1. Rh3Pd3Zn3InGa2 in Cmm2: DFT-PBEsol cell volume V (24 atoms) 338.2 Å³
2. MgVO2 in R-3m, #166: r2SCAN+U cell volume V (hexagonal axes, 24 atoms) 232.1 Å³
3. 6H-Ba3ZnSb2O9: HSE06+D3 cell volume V 417.6 Å³, number of formula units Z 2
4. L10 PtZn in P4/mmm: DFT-PBEsol cell volume V (2 atoms) 27.97 Å³, volume per atom 13.99 Å³